{"compound": "YTi₃", "space_group": "P6₃/mmc", "method": "DFT-r2SCAN", "volume [Å³ per atom]": 21.0}